r²SCAN run on YAlSi (yttrium aluminum silicide) (P-6m2) finished: E_hull = 7 meV per atom, energy of cohesion = 4.79 eV/atom, DOS at the Fermi level = 0.12 per eV per atom, bare Sommerfeld coefficient = 0.87 mJ/(mol K²), mass per unit volume = 3.97 g/cm³
PBEsol+DMFT run on Ta2V3Ge (tantalum vanadium germanide) (R-3m) finished: Sommerfeld coefficient = 14.412 mJ/(mol K²)
PBEsol+DMFT run on AsN2PV4 (P-6m2) finished: Sommerfeld coefficient = 17.656 mJ/(mol K²)
r2SCAN+U run on B2NiO16S4 (C2/c) finished: S_vib at 50 K = 28 J/(mol K), S_vib at 100 K = 87 J/(mol K), S_vib at 200 K = 214 J/(mol K), S_vib at 298 K = 329 J/(mol K), S_vib at 600 K = 612 J/(mol K), S_vib at 1000 K = 869 J/(mol K)
r²SCAN run on Sr-Ni compound Sr2Ni17 (R-3m) finished: E_hull = 42 meV per atom, energy of cohesion = 4.32 eV/atom, DOS at the Fermi level = 0.96 per eV per atom, bare Sommerfeld coefficient = 42.8 mJ/(mol K²), mass per unit volume = 7.98 g/cm³
r2SCAN+rVV10 run on amorphous Ge9Te84S7 (remark: a learned potential made the glass) finished: vibrational contribution to the entropy at 300 K = 5.93 k_B per atom, zero-point energy = 19.3 meV per atom
r²SCAN run on YZr2NiCu2Al3 (Amm2) finished: E_hull = 28 meV per atom, energy of cohesion = 4.83 eV/atom, DOS at the Fermi level = 0.63 per eV per atom, bare Sommerfeld coefficient = 13.50 mJ/(mol K²), mass per unit volume = 5.83 g/cm³
r²SCAN run on CuGa2 with Zn on 1 of 7 Cu sites and Al on 3 of 14 Ga sites finished: volumetric change from elements to compound = -5.31 %, formation energy (E_form) = -0.0693 eV/atom, signed distance to the convex hull of competing phases (negative if stable) = 0.035 eV/atom